Calculated properties

MnZrO<sub>3</sub> [R3c]
functional: HSE06 hybrid DFT
highest Mn on-site moment magnitude within atom-centered spheres: 4.18 μB

CdSnP<sub>2</sub>(110) grown on ZnSe(110)
functional: r²SCAN+rVV10
work of separation: 1.30 J/m²
shortest interatomic distance across the interface: 2.30 Å
interfacial dipole step Δ<sub>dip</sub>: -0.09 eV

amorphous Al39Ta36Ti25 oxide
functional: r²SCAN+rVV10
remark: a learned potential made the glass
Cahill–Pohl κ<sub>min</sub> at 300 K: 1.0 W/mK
Cahill minimum lattice thermal conductivity κ<sub>min</sub> at high temperature: 1.1 W/mK
longitudinal acoustic velocity: 5.16 km s⁻¹
transverse elastic wave velocity: 2.84 km s⁻¹

Ba<sub>2</sub>Pt<sub>4</sub>InAs<sub>3</sub> [P-4m2]
functional: r2SCAN meta-GGA
V<sub>zz</sub>(Ba): 2.10 ×10²¹ V/m²
EFG asymmetry parameter η at the Ba site: 0.97
Ba quadrupolar coupling constant C<sub>Q</sub> (absolute value): 12.0 MHz
highest Ba NQR frequency: 6.86 MHz
V<sub>zz</sub>(In): -5.30 ×10²¹ V/m²
EFG asymmetry parameter η at the In site: 0.00